Simulation summary

[r2SCAN] RuAsSe [P21/c]: unit cell volume = 212.0 Å³, number of formula units Z = 4, volume per atom = 17.67 Å³